DFT results

Within r²SCAN, CaNiIrP2 (I-4m2) is found to have a plasma energy ħω_p of 3.46 eV, a Fermi velocity vF (rms) of 3.37 ×10⁵ m/s, a ρ0 × λ of 16.3 ×10⁻¹⁶ Ω m², a lowest free-carrier plasma energy of 3.04 eV, a largest principal plasma frequency of 4.18 eV and a product of bulk resistivity and mean free path (ρ0λ) along the optimal axis of 11.6 ×10⁻¹⁶ Ω m².
Mg2AsPO7 (Cm) was studied in r²SCAN (remark: has imaginary modes; without LO-TO splitting), where its top zone-centre optical mode equals 1094 cm-1.